Calculated properties

## HfAu2Zn8 [Immm, no. 71]
r2SCAN results
orbital-resolved DOS at E_F for Hf 5d (eV⁻¹ per Hf atom): 0.96
orbital-resolved DOS at E_F for Au 5d (eV⁻¹ per Au atom): 0.081
orbital-resolved DOS at E_F for Zn 3d (eV⁻¹ per Zn atom): 0.007

## Li2CuSb [F-43m, no. 216]
r2SCAN results
remark: without LO-TO splitting
highest phonon wavenumber at q = 0 (without LO–TO splitting): 360 cm^-1

## Tl2InTiBr6 [P-1, no. 2]
r2SCAN+U+rVV10 shifted to the HSE06 gap results
refractive index extrapolated to infinite wavelength: 2.19
clamped-ion dielectric permittivity ε(∞): 4.80
refractive index n (λ = 589 nm): 2.38
double refraction at long wavelengths: 0.062
Δn at 589 nm: 0.082
lowest photon energy with direct absorption coefficient α_dir ≥ 1 μm⁻¹: 2.35 eV

## Zn2SeO [P-4m2, no. 115]
PBEsol results
computed VBM–CBM gap: 0.36 eV